formula & space group & system & lab value & theory & remark & formation energy [eV per atom] \\
\hline
trigonal CaSiTeO$_{6}$ & P312 & - & - & r²SCAN & - & -2.31 \\
cubic lutetium sesquioxide & - & - & formation enthalpy -1879 kJ/mol & GGA-PBE & - & -3.52 \\
CdSn0.9Si0.1P2 & I-42d & random alloy & - & r2SCAN+rVV10 & - & -0.17 \\
La2BeO4 & Pnma & - & - & r²SCAN & - & -3.46 \\
tetragonal Ag$_{2}$RuSc$_{3}$ & P4/mmm & - & - & LAK & - & -0.37 \\
monoclinic InTeBr & P2$_{1}$/c & - & - & r2SCAN+rVV10 & - & -0.69 \\
orthorhombic AgPdSc & Cmcm & - & - & r²SCAN & - & -0.60 \\
tetragonal PdRh$_{2}$V & P4/mmm & - & - & r²SCAN & - & -0.30 \\
cubic SnAg$_{7}$ & Fm$\bar{3}$m & - & - & rVV10 & - & 0.00 \\
MgMnNi4Ge2 & Fd-3m & - & - & r²SCAN & - & -0.27 \\
orthorhombic dicalcium cuprate & Immm & - & - & r2SCAN+U+rVV10 & - & -2.49 \\
monoclinic Ti$_{4}$LiN$_{5}$ & C2/m & - & - & r²SCAN & - & -1.78 \\
trigonal Al$_{2}$Zn$_{2}$ScAc & P$\bar{3}$m1 & - & - & r²SCAN & - & -0.47 \\
monoclinic MnSiB & P2$_{1}$/m & - & - & r²SCAN & - & -0.22 \\
cubic double perovskite barium magnesium tungstate & - & - & - & HSEsol & - & -2.89 \\
trigonal Hf$_{6}$CO$_{2}$ & P$\bar{3}$1m & - & - & r²SCAN & doubtful & -1.47 \\
AlNb$_{2}$C MAX phase & P6$_{3}$/mmc & - & - & r²SCAN & - & -0.60 \\
rhombohedral HgLi$_{4}$N$_{2}$ & R$\bar{3}$m & - & - & r²SCAN & - & -0.38 \\
monoclinic Ti$_{2}$Mn$_{2}$CoS$_{8}$ & C2/m & - & - & r²SCAN & - & -1.08 \\
triclinic NiNa$_{3}$O$_{3}$ & P$\bar{1}$ & - & - & r2SCAN+U & - & -1.37 \\
tetragonal ordered RbCaAs$_{0.5}$P$_{0.5}$ & P4mm & - & - & r2SCAN+rVV10 & - & -1.01 \\
tetragonal CoCu$_{4}$S$_{4}$ & I$\bar{4}$2m & - & - & r²SCAN & - & -0.31 \\
MoTi2Al & Fm-3m & - & - & PET-OMat-S (machine-learned potential) & - & -0.32 \\
tetragonal Au$_{2}$AgPS$_{4}$ & I$\bar{4}$2m & - & - & r²SCAN & - & -0.09 \\
orthorhombic ordered Pd$_{3}$In$_{1.5}$Ga$_{0.5}$Tl & Cmmm & - & - & GGA-PBEsol & - & -0.39 \\
C22H27Cl2NPb & C2 & - & - & r2SCAN+rVV10 & - & -0.07 \\
wurtzite BP & P63mc & - & BP (phase not stated): formation enthalpy -27.6 kcal/mol (298 K, crystalline, fluorine bomb calorimetry) & r²SCAN & - & -0.47 \\
C4H8AgN3S & P21/m & - & - & r2SCAN+rVV10 & - & -0.07 \\
Cu0.75Ag0.25CrSe2 & R3m & random alloy & - & r²SCAN & - & -0.57 \\
tetragonal InCr$_{4}$ & I4/m & - & - & r2SCAN+rVV10 & not the ground state; doubtful: it includes the strain energy of another functional's geometry & 0.47 \\
rhombohedral ordered MgS$_{0.2}$Se$_{0.2}$Te$_{0.6}$ & R3m & - & - & GGA-PBEsol & - & -0.98 \\
LaCo3B & Imma & - & - & r²SCAN & - & -0.12 \\